Simulation summary

With r²SCAN with HSE06 band edges, we obtain for Sm on Zn's site in Zn4SeS3 (P-43m) (in the growth that favours it most) a formation energy with Fermi level at valence band top (charge +1) of -0.18 eV, a formation energy with Fermi level at valence band top (charge 0) of 2.81 eV and a formation energy with Fermi level at valence band top (charge -1) of 5.82 eV.

Calculations on a vacancy on the Y sublattice in BiSe₃Y (P2₁/m, #11) (defect formation energy minimized over growth conditions) with r²SCAN+rVV10 with HSE06 band edges (remark: further charges may be stable) yield a formation energy with Fermi level at valence band top (charge +1) of 1.91 eV, a formation energy with Fermi level at valence band top (charge 0) of 2.83 eV, a formation energy with Fermi level at valence band top (charge -1) of 2.95 eV and a formation energy with Fermi level at valence band top (charge -3) of 4.02 eV.

With r²SCAN+rVV10 with HSE06 band edges, we obtain for Bi on the In site in BiInSe₃ (R3m, #160) (defect formation energy minimized over growth conditions) (remark: further charges may be stable) a formation energy with Fermi level at valence band top (charge 0) of 0.09 eV.

Calculations on Si on Be's site in Be2SnSiAs4 (I-4) (site 2a at 0 0 0, in the growth that favours it most) with r²SCAN with HSE06 band edges (remark: further charges may be stable) yield a formation energy with Fermi level at valence band top (charge +2) of -0.11 eV, a formation energy with Fermi level at valence band top (charge +1) of 1.08 eV and a formation energy with Fermi level at valence band top (charge 0) of 2.37 eV.

With r²SCAN with HSE06 band edges, we obtain for a F dopant on an O site in pyrope (Al₂Mg₃O₁₂Si₃) (defect formation energy minimized over growth conditions) a formation energy with Fermi level at valence band top (charge +1) of -2.99 eV, a formation energy with Fermi level at valence band top (charge 0) of 3.25 eV and a formation energy with Fermi level at valence band top (charge -1) of 8.32 eV.

With r²SCAN with HSE06 band edges, we obtain for a N dopant on an O site in O₆Sb₂W (P-1, #2) (2i site at (0.02, 0.74, 0.94), under the growth conditions most favorable for the defect) a formation energy with Fermi level at valence band top (charge +3) of 0.85 eV, a formation energy with Fermi level at valence band top (charge +2) of 1.22 eV and a formation energy with Fermi level at valence band top (charge -1) of 3.73 eV.

Calculations on F on S's site in BaAg2S2 (P-3m1) (in the growth that favours it most) with r²SCAN with HSE06 band edges (remark: further charges may be stable) yield a formation energy with Fermi level at valence band top (charge +1) of 0.12 eV and a formation energy with Fermi level at valence band top (charge -1) of 3.85 eV.

Calculations on an As dopant on a Se site in rock-salt PbSe (defect formation energy minimized over growth conditions) with r²SCAN+rVV10 with HSE06 band edges yield a formation energy with Fermi level at valence band top (charge 0) of 0.53 eV and a formation energy with Fermi level at valence band top (charge -1) of 0.53 eV.